Simulation summary

FeAl<sub>4</sub>O<sub>7</sub> (iron aluminum oxide) (space group Cmcm)
functional: r²SCAN+U
c-axis electron effective mass: 0.45 m0
m<sub>e</sub>* along b: 0.46 m0
effective mass of electrons along the crystallographic a axis: 0.48 m0

MgCd<sub>2</sub>PuO<sub>6</sub> (magnesium cadmium plutonium oxide) (space group R3)
functional: r2SCAN meta-GGA
E<sub>hull</sub>: 27 meV atom⁻¹
E<sub>coh</sub>: 4.56 eV/atom
crystallographic density D<sub>x</sub>: 7.73 g/cc
formation enthalpy with spin-orbit coupling: -2.196 eV/atom

Ga2Te5 (space group C2/m)
functional: r²SCAN+rVV10
computed monolayer band gap: 1.15 eV
computed monolayer band gap with spin-orbit coupling: 1.14 eV

Ag<sub>2</sub>BeSiSe<sub>4</sub> (space group I-4), point defect V<sub>Be</sub>, in the growth that favours it most
functional: r²SCAN with HSE06 band edges
remark: further charges may be stable
defect formation energy E^f for a mid-gap Fermi level: 0.02 eV

junction between In<sub>x</sub>Ga<sub>1−x</sub>P (x = 0.375) and Al<sub>0.9375</sub>Ga<sub>0.0625</sub>As<sub>0.5</sub>P<sub>0.5</sub> on a (001) GaAs substrate
functional: HSE06 with spin–orbit coupling
conduction band discontinuity ΔE<sub>c</sub> (positive if higher in the second layer): -0.287 eV
valence band discontinuity ΔE<sub>v</sub> (positive if higher in the first layer): 0.254 eV
computed bandgap of the first layer: 1.951 eV
computed bandgap of the second layer: 1.918 eV

Mn<sub>3</sub>Co<sub>4</sub>Al intermetallic (space group Fmmm)
functional: PET-OMat-S (machine-learned potential)
mean atomic volume: 11.5 Å³ per atom

rutile hafnia, point defect Li<sub>i</sub>
functional: r²SCAN with HSE06 band edges
remark: further charges may be stable
zero-phonon energy for hole capture at a centre of charge 0: 5.30 eV
Franck–Condon shift for hole capture at charge 0: 0.82 eV
⟨ħω⟩ (h⁺ capture, initial q = 0): 74 meV
lower limit of the Huang-Rhys parameter for hole capture at q = 0: 11.0
classical nonradiative hole-trapping barrier (defect charge 0 before capture): 6.15 eV
PL peak position for radiative hole capture by the 0 charge state: 4.48 eV

ordered Sr<sub>0.5</sub>Ca<sub>0.5</sub>Au<sub>5</sub> (space group Pmmm)
functional: r2SCAN meta-GGA
size of the Ca NMR quadrupolar coupling C<sub>Q</sub>: 2.71 MHz
highest pure quadrupole resonance frequency of calcium: 0.580 MHz

PbSc2GeO6 (space group R3)
functional: MACE-MPA-0 (machine-learned potential)
ΔH<sub>f</sub>: -2.55 eV/atom

Rb<sub>2</sub>Pb<sub>2</sub>Se<sub>2</sub>S (space group C2/m)
functional: r²SCAN+rVV10
computed band gap: 1.10 eV

Sr<sub>5</sub>Sn<sub>2</sub>Te<sub>2</sub> (strontium tin telluride) (space group Cmce)
functional: r²SCAN+rVV10
ΔH<sub>f</sub>: -1.37 eV/atom

ordered Cs<sub>0.6</sub>Li<sub>0.4</sub>I (space group Imm2)
functional: HSE06 hybrid DFT
computed E<sub>g</sub> (direct): 4.672 eV

LaAu<sub>2</sub>InSi (lanthanum gold indium silicide) (space group P4/nmm)
functional: r2SCAN meta-GGA
bulk modulus: 100 GPa

amorphous silicon aluminum oxide (Al/(Si+Al) = 0.19)
functional: r²SCAN+rVV10
remark: a learned potential made the glass
mean Born effective charge (BEC) on aluminum atoms: 2.61 e
mean Born effective charge (BEC) on oxygen atoms: -1.62 e
mean Born effective charge (BEC) on silicon atoms: 3.20 e

C<sub>7</sub>H<sub>9</sub>NO<sub>6</sub>S (space group P-1)
functional: r²SCAN+rVV10 shifted to the HSE06 gap
index of refraction at 589 nm along a principal axis tilted 32° from b: 1.53
n(589 nm) at 34° from the a axis: 1.82
n<sub>c</sub>(589 nm): 1.88

CdZnGe<sub>2</sub>As<sub>4</sub> (space group I-4), at 600 K
functional: r2SCAN meta-GGA
κ<sub>lat</sub> (a axis): 4.6 W m-1 K-1
κ<sub>L</sub> along b: 4.6 W m-1 K-1
lattice thermal conductivity along the c axis: 4.7 W m-1 K-1